| Formula | Symmetry | Case | Method | Remark | Surface energy γ [J m-2] |
|---|---|---|---|---|---|
| L21 TiMn₂Al(110) surface | - | film thickness 10.4 Å | GGA-PBEsol | doubtful | 2.56 |
| PdCd₄(110) surface | #229 | - | r²SCAN | - | 0.78 |
| Y₂Co₃Si(112̄6) surface | #166 | non-spin-polarized | GGA-PBEsol | - | 1.73 |
| 1:2 ordered perovskite barium magnesium tantalum oxide(011̄2) surface | - | a half-occupied layer of O termination above BaTaO | r²SCAN | - | 1.02 |